DFT (LDA) gives Mn2AlGa [P4/mmm] a unit-cell volume of 49.30 Å³ and a number of formula units Z of 1. DFT-r2SCAN gives Bi<sub>2</sub>InN<sub>3</sub> [P-3m1] a unit cell volume of 92.46 Å³, a number of formula units Z of 1 and a volume per atom of 15.41 Å³. DFT-r2SCAN predicts that SrIr<sub>4</sub>B<sub>4</sub> [P4<sub>2</sub>/n] has a cell volume V (18 atoms) of 234.4 Å³. DFT (LDA) gives Ru<sub>2</sub>AsTe [Pmm2] a conventional cell volume of 68.98 Å³ and a number of formula units Z of 1. DFT-r2SCAN predicts that EuCuSF [P4/nmm] has a unit cell volume (8 atoms) of 130.6 Å³. DFT-PBEsol predicts that Ir<sub>8</sub>Rh<sub>2</sub>Co [C2/m] has a cell volume of 299.6 Å³, a number of formula units Z of 2 and a volume per atom of 13.62 Å³. DFT-r2SCAN gives AcBi2O4Br [P4/mmm] a conventional cell volume (8 atoms) of 154.1 Å³. r2SCAN-L predicts that RuSe<sub>2</sub> [Pa-3] has a volume of the conventional unit cell of 216.8 Å³, a number of formula units Z of 4 and a volume per atom of 18.07 Å³. MACE-MPA-0+D3(BJ) (machine-learned potential) predicts that Mo<sub>2</sub>S<sub>2</sub>SeTe [Cm] has a volume of the conventional unit cell of 487.4 Å³ and a number of formula units Z of 4. PET-MAD-S 1.6 (machine-learned potential) predicts that Al3P2As [I-4m2] has a cell volume (Z = 2) of 255.6 Å³. PET-OMat-S (machine-learned potential) gives Ti4FeS8 [F-43m] a cell volume (Z = 4) of 993.9 Å³. PBE+D3 predicts that WAl<sub>4</sub> [Cm] has a unit-cell volume of 468.9 Å³ and a number of atoms in the cell of 30. DFT-r2SCAN gives Zr<sub>3</sub>Cu<sub>4</sub>Ge<sub>6</sub> [I4/mmm] a cell volume V of 417.0 Å³, a number of formula units Z of 2 and a volume per atom of 16.04 Å³. BEEF-vdW predicts that Zr<sub>2</sub>PdSi<sub>2</sub> [P4/mbm] has a conventional cell volume of 171.5 Å³ and a number of formula units Z of 2. DFT-r2SCAN predicts that CaPb<sub>2</sub>Br<sub>6</sub> [P-62m] has a volume of the conventional unit cell of 257.5 Å³ and a number of atoms in the cell of 9. DFT-PBEsol predicts that Ti5Au2Al [I4/mmm] has a unit cell volume of 259.7 Å³, a number of formula units Z of 2 and a volume per atom of 16.23 Å³. DFT-r2SCAN gives V<sub>5</sub>Al<sub>17</sub> [I4/mmm] a conventional cell volume of 653.8 Å³, a number of formula units Z of 2 and a volume per atom of 14.86 Å³. DFT-r2SCAN predicts that Zn2GaSbN4 [Pmn21] has a volume of the unit cell (16 atoms) of 199.5 Å³. r2SCAN-L gives InB<sub>3</sub>N<sub>3</sub>P [R3m] a unit cell volume (hexagonal axes) of 233.3 Å³ and a number of atoms in the cell of 24. SevenNet-l3i5 (machine-learned potential) gives HfPdSi [Pnma] a unit cell volume of 195.7 Å³, a number of formula units Z of 4 and a volume per atom of 16.31 Å³. rev-vdW-DF2 gives WReS4 [P-6m2] a volume of the unit cell of 106.9 Å³ and a number of atoms in the cell of 6. HSE06+D3 gives ordered Hg<sub>0.25</sub>Cd<sub>0.75</sub>Se [P-43m] a unit cell volume (8 atoms) of 222.6 Å³ and a volume per atom of 27.82 Å³. DFT-r2SCAN gives Fe3C [R-3c] a unit cell volume (hexagonal axes) of 244.1 Å³ and a number of atoms in the cell of 24. DFT-PBEsol predicts that Sr<sub>4</sub>AsBiO [I4mm] has a volume of the unit cell of 406.7 Å³, a number of formula units Z of 2 and a volume per atom of 29.05 Å³. MACE-MPA-0 (machine-learned potential) predicts that Cd2SnGeO6 [R3] has a cell volume V (hexagonal axes) of 352.9 Å³ and a number of formula units Z of 3. DFT-PBE gives LuY<sub>2</sub>O<sub>4</sub>Cl [P4/mmm] a unit-cell volume of 133.6 Å³ and a number of formula units Z of 1. DFT-r2SCAN predicts that ordered Sn<sub>0.25</sub>Ge<sub>0.125</sub>Si<sub>0.625</sub> [Cmm2] has a unit cell volume (16 atoms) of 379.3 Å³. DFT-HSE06 gives LaZnSi [P-6m2] a cell volume V (3 atoms) of 68.04 Å³. DFT (LDA) gives Cu<sub>2</sub>ZnSnSe<sub>4</sub> [Aem2] a unit-cell volume of 714.9 Å³ and a number of atoms in the cell of 32. DFT-r2SCAN predicts that Sc5As4Se [I4/m] has a volume of the unit cell of 409.4 Å³, a number of formula units Z of 2 and a volume per atom of 20.47 Å³. TM gives TaRuPtCu [Pmmm] a unit cell volume of 57.08 Å³ and a number of atoms in the cell of 4. r2SCANh gives Al<sub>35</sub>SiAs<sub>18</sub>P<sub>18</sub> [Pm] a unit cell volume (Z = 1) of 1547 Å³.